{"formula": "Zr₇Te", "sg": "Fm3̄m, no. 225", "xc": "the bands' velocities (r2SCAN, with PBEsol's spin-orbit correction)", "plasma energy in r2SCAN, with any correction for spin-orbit coupling [eV]": 4.78}